Calculated properties

Task: estimate the DFT (r2SCAN) result for Al3As3GaIn2P3 (space group Cm).
Answer: unit cell volume (Z = 2) 558.8 Å³

Task: estimate the MACE-MPA-0 (machine-learned potential) result for Al2GeIn2MgSe8 (space group Cm).
Answer: unit cell volume 702.5 Å³, number of formula units Z 2 and volume per atom 25.09 Å³

Q: What does PET-OMat-S (machine-learned potential) give for CrIr2Te4 (space group C2/m)?
A: The cell volume (Z = 2) is 333.0 Å³ and the volume per atom is 23.79 Å³.

Q: What does hybrid DFT (HSE06) give for TiS (space group P63/mmc)?
A: The cell volume V is 57.64 Å³ and the number of atoms in the cell is 4.

Task: estimate the r2SCAN+rVV10 result for K2Ga2Te3 (space group C2/m).
Answer: unit cell volume (28 atoms) 945.6 Å³

Q: What does DFT-LDA give for Ga3AlAsBi3 (space group Pmm2)?
A: The unit cell volume is 226.8 Å³ and the number of atoms in the cell is 8.

Task: estimate the r2SCAN+rVV10 result for WTa3S8 (space group P-6m2).
Answer: unit-cell volume 231.5 Å³, number of atoms in the cell 12 and volume per atom 19.29 Å³

Q: What does DFT-LDA give for TiAl3-type Pt3V?
A: The volume of the unit cell (Z = 2) is 112.9 Å³.

Task: estimate the DFT (r2SCAN) result for Ta3TiW4 (space group Immm).
Answer: unit-cell volume (Z = 2) 266.1 Å³

Q: What does r2SCAN+D3(BJ) give for Se3TaTeW (space group P3m1)?
A: The unit-cell volume (6 atoms) is 135.1 Å³.

Task: estimate the DFT (PBEsol) result for CoCu2In2PtZr2 (space group P-4m2).
Answer: unit cell volume (Z = 1) 129.2 Å³

Q: What does DFT (r2SCAN) give for Li2PdSb (space group F-43m)?
A: The unit cell volume (16 atoms) is 255.2 Å³ and the volume per atom is 15.95 Å³.

Q: What does r2SCAN+rVV10 give for AuCu4Hf (space group F-43m)?
A: The unit cell volume (Z = 4) is 323.4 Å³ and the volume per atom is 13.47 Å³.

Q: What does DFT-LDA give for CdSb4Sn2Zn (space group I-4)?
A: The unit cell volume (16 atoms) is 505.7 Å³.

Task: estimate the AM05 result for ScAsTe (space group P4/nmm).
Answer: cell volume V (Z = 2) 128.1 Å³

Task: estimate the DFT (PBEsol) result for LuNO2Ti (space group I212121).
Answer: volume of the unit cell 222.7 Å³ and number of formula units Z 4

Task: estimate the DFT (r2SCAN) result for TaTi5O12 (space group C2/m).
Answer: cell volume (36 atoms) 385.8 Å³

Q: What does PET-MAD-S 1.6+D3(BJ) (machine-learned potential) give for MoS4Sn (space group P-6m2)?
A: The unit cell volume is 120.5 Å³ and the number of formula units Z is 1.

Task: estimate the vdW-DF3-opt1 result for ReSeTe (space group Pm).
Answer: unit-cell volume 138.7 Å³ and number of atoms in the cell 6

Q: What does SevenNet-0 (machine-learned potential) give for KMnO5Y2 (space group Immm)?
A: The unit cell volume is 250.6 Å³ and the number of atoms in the cell is 18.

Q: What does DFT (r2SCAN) give for HfZr3Ge4Sb4 (space group I4mm)?
A: The cell volume is 505.6 Å³ and the number of formula units Z is 2.

Task: estimate the DFT (r2SCAN) result for CaCdO6TeZn (space group R3).
Answer: unit cell volume (hexagonal axes, Z = 3) 374.8 Å³

Q: What does HSE06+D3 give for ordered W0.5Mo0.5Se2 (space group P-6m2)?
A: The cell volume V (6 atoms) is 124.0 Å³ and the volume per atom is 20.66 Å³.

Task: estimate the DFT (r2SCAN) result for Al2F6KO6RbTa2 (space group Imm2).
Answer: unit cell volume 520.6 Å³ and number of formula units Z 2

Task: estimate the PET-OMAD-S (machine-learned potential) result for CN2Zr8 (space group C2/m).
Answer: volume of the unit cell (22 atoms) 382.1 Å³

Q: What does DFT (r2SCAN) give for F6ScTl (space group R-3) (remark: doubtful: two programs disagree under PBEsol)?
A: The cell volume (hexagonal axes) is 367.5 Å³ and the number of formula units Z is 3.

Q: What does rev-vdW-DF2 give for ordered In0.25Ga1.75Se5 (space group Cm)?
A: The volume of the unit cell is 1415 Å³, the number of atoms in the cell is 56 and the volume per atom is 25.26 Å³.

Q: What does DFT (r2SCAN) give for AlC2Ta3 MAX phase?
A: The conventional cell volume (Z = 2) is 158.4 Å³.

Task: estimate the DFT (PBEsol) result for Al3InP4 (space group I4/mmm).
Answer: cell volume V 274.7 Å³, number of formula units Z 2 and volume per atom 17.17 Å³

Q: What does DFT (PBEsol) give for Mg2PbZn2Te5 (space group R3m)?
A: The volume of the conventional unit cell (hexagonal axes, 30 atoms) is 993.4 Å³.

Q: What does r2SCAN+D3 give for Ga2Se4Sr (space group Cc)?
A: The cell volume V is 752.9 Å³ and the number of atoms in the cell is 28.

Task: estimate the DFT (r2SCAN) result for Fe2Ir (space group C2/m) (remark: doubtful).
Answer: unit-cell volume (Z = 4) 154.5 Å³ and volume per atom 12.88 Å³